Crystal	Space group	Theory	Result
RbNaGe2As2	P3m1	r2SCAN+rVV10	field gradient Vzz (Rb) -7.66 ×10²¹ V/m²; field gradient's asymmetry (Rb) 0.00; quadrupole coupling size (Rb) 24.7 MHz; highest NQR line (Rb) 12.4 MHz; field gradient Vzz (Na) -0.088 ×10²¹ V/m²; field gradient's asymmetry (Na) 0.00
CsUTaO6	Imma	r²SCAN	field gradient Vzz (Ta) -18.2 ×10²¹ V/m²; field gradient's asymmetry (Ta) 0.06; quadrupole coupling size (Ta) 1396 MHz; highest NQR line (Ta) 299 MHz
C14H7Cl2FN2O3	P-1	r2SCAN+rVV10	field gradient Vzz (F) 27.4 ×10²¹ V/m²; field gradient's asymmetry (F) 0.17
Eu3Cu2Zn2P4	P-3m1	r²SCAN	field gradient Vzz (Cu) 9.21 ×10²¹ V/m²; field gradient's asymmetry (Cu) 0.00; quadrupole coupling size (Cu) 49.0 MHz; highest NQR line (Cu) 24.5 MHz; field gradient Vzz (Zn) 1.21 ×10²¹ V/m²; field gradient's asymmetry (Zn) 0.00
Ba2MgZn4Ge3	P-4m2	r²SCAN	field gradient Vzz (Ba) 5.71 ×10²¹ V/m²; field gradient's asymmetry (Ba) 0.99; quadrupole coupling size (Ba) 32.6 MHz; highest NQR line (Ba) 18.8 MHz; field gradient Vzz (Mg) -1.71 ×10²¹ V/m²; field gradient's asymmetry (Mg) 0.00
Ca2H3Br	P-3m1	r²SCAN	field gradient Vzz (Ca) 1.74 ×10²¹ V/m²; field gradient's asymmetry (Ca) 0.00; quadrupole coupling size (Ca) 1.72 MHz; highest NQR line (Ca) 0.368 MHz; field gradient Vzz (Br) 5.47 ×10²¹ V/m²; field gradient's asymmetry (Br) 0.00
LaCu4Zn8	I4/mmm	r²SCAN	field gradient Vzz (La) 10.8 ×10²¹ V/m²; field gradient's asymmetry (La) 0.00; quadrupole coupling size (La) 53.9 MHz; highest NQR line (La) 11.6 MHz; field gradient Vzz (Cu) -1.92 ×10²¹ V/m²; field gradient's asymmetry (Cu) 0.55
CoZn	P4/nmm	r²SCAN	field gradient Vzz (Co) 1.30 ×10²¹ V/m²; field gradient's asymmetry (Co) 0.00; quadrupole coupling size (Co) 13.2 MHz; highest NQR line (Co) 2.83 MHz; field gradient Vzz (Zn) 0.29 ×10²¹ V/m²; field gradient's asymmetry (Zn) 0.00